r2SCAN+U run on Cu3NiF6 (C2/m) finished: unit cell volume (Z = 2) = 268.8 Å³
r2SCAN run on Li₃BaYMg₂Sb₄ (P2₁/m, No. 11) finished: unit cell volume (Z = 2) = 586.7 Å³
PBEsol run on CuInC₂O₆ (R3̄, No. 148) finished: unit cell volume (hexagonal axes) = 309.7 Å³, number of formula units Z = 3
MACE-MPA-0+D3(BJ) (machine-learned potential) run on stibnite Sb2S3 (Pnma) finished: unit cell volume (Z = 4) = 479.6 Å³
rev-vdW-DF2 run on tin magnesium oxide SnMgO₂ (P4/nmm, No. 129) finished: unit cell volume (8 atoms) = 139.3 Å³
HSE06 run on Ti2VPt (Ama2) finished: unit cell volume = 238.8 Å³, number of formula units Z = 4
PET-OMat-S (machine-learned potential) run on Fe₆C₃N₂ (R3̄m, No. 166) finished: unit cell volume (hexagonal axes, 33 atoms) = 310.9 Å³
r2SCAN run on SnGe3Pb6 (I-4m2) finished: unit cell volume = 706.3 Å³, number of formula units Z = 2
rVV10 run on GaAlB₂P₄ (Pmm2, No. 25) finished: unit cell volume = 162.1 Å³, number of formula units Z = 1
PBEsol run on ordered Al₀.₅Ga₁.₅Ge₂O₇ (P1, No. 1) finished: unit cell volume = 262.9 Å³, number of atoms in the cell = 22, volume per atom = 11.95 Å³
PBE run on GeO₂ (P6₃/mmc, No. 194) finished: unit cell volume = 258.3 Å³, number of formula units Z = 4
r2SCAN run on TaV₃Pt₄ intermetallic (Pmm2, No. 25) finished: unit cell volume = 120.5 Å³, number of atoms in the cell = 8
GFN1-xTB (tight binding) run on lonsdaleite-type Sn finished: unit cell volume = 138.1 Å³, number of atoms in the cell = 4
PBEsol run on PdRh₂Al₃ intermetallic (P3̄m1, No. 164) finished: unit cell volume (Z = 1) = 80.82 Å³
PET-OMAD-S (machine-learned potential) run on ordered Mg₀.₂₅Zn₀.₇₅S₀.₂₅Te₀.₂₅Se₀.₅ (Pmm2, No. 25) finished: unit cell volume = 189.5 Å³, number of atoms in the cell = 8
r2SCAN run on iron cobalt platinum nitride FeCo₂PtN (P4/mmm, No. 123) finished: unit cell volume = 55.25 Å³, number of atoms in the cell = 5, volume per atom = 11.05 Å³
LDA run on chalcopyrite CuGaSe₂ finished: unit cell volume (16 atoms) = 335.6 Å³, volume per atom = 20.97 Å³
r2SCAN run on zeta-Fe2N-type W₂C finished: unit cell volume = 149.3 Å³, number of formula units Z = 4, volume per atom = 12.44 Å³
r2SCAN run on yttrium thorium nitride Y₂Th₂N₃ (R3̄m, No. 166) finished: unit cell volume (hexagonal axes, 21 atoms) = 399.6 Å³, volume per atom = 19.03 Å³
r2SCAN+D3(BJ) run on octafluoronaphthalene (C₁₀F₈) finished: unit cell volume = 433.4 Å³, number of formula units Z = 2
HSE06 run on PbAlO(BO3) (Pnma) finished: unit cell volume (Z = 4) = 327.3 Å³
r2SCAN run on gold zirconium oxide Au₄ZrO₄ (Immm, No. 71) finished: unit cell volume (Z = 2) = 287.1 Å³, volume per atom = 15.95 Å³
HSEsol run on CoCuAu₈ intermetallic (Cmmm, No. 65) (remark: not the ground state; doubtful) finished: unit cell volume (Z = 2) = 320.8 Å³
r2SCAN run on LaNiAl intermetallic (Pnma, No. 62) finished: unit cell volume = 238.9 Å³, number of atoms in the cell = 12
WC run on Ru4Rh (I4/mmm) finished: unit cell volume = 136.1 Å³, number of formula units Z = 2
PBEsol run on BiSb₃S₆ (C2/c, No. 15) finished: unit cell volume = 916.5 Å³, number of formula units Z = 4
r2SCAN+rVV10 run on NaAlSb4 (Pnma) finished: unit cell volume (24 atoms) = 730.1 Å³
PET-OMat-S (machine-learned potential) run on Si₅Ge₆C (P3m1, No. 156) finished: unit cell volume = 245.0 Å³, number of formula units Z = 1
r2SCAN run on Mg₂GeO₄ (Imma, No. 74) finished: unit cell volume = 289.0 Å³, number of atoms in the cell = 28, volume per atom = 10.32 Å³
rigid-ion Morse (force field) run on magnesium tin oxide MgSnO₃ (Cmcm, No. 63) finished: unit cell volume = 219.8 Å³, number of atoms in the cell = 20
rev-vdW-DF2 run on Zr₃SSe₃Te₂ (P3m1, No. 156) finished: unit cell volume = 236.4 Å³, number of atoms in the cell = 9
r2SCAN run on V₁₂AuGa₃ intermetallic (Pmmm, No. 47) finished: unit cell volume (16 atoms) = 224.2 Å³